Within r2SCAN, orthorhombic YNiB4 [Cmmm] is found to have a unit-cell volume of 230.6 Å³, a number of formula units Z of 4 and a volume per atom of 9.610 Å³.
Within PET-OMat-S (machine-learned potential), rhombohedral Cd6ZnTe7 [R3m] is found to have a cell volume (hexagonal axes, 42 atoms) of 1486 Å³.
MgBi2Te4 [R-3m] was studied in r2SCAN+rVV10, where its cell volume V (hexagonal axes) equals 683.4 Å³ and its number of formula units Z equals 3.
pyrite-type PtBi2 [Pa-3] was studied in WC, where its unit cell volume (12 atoms) equals 311.4 Å³.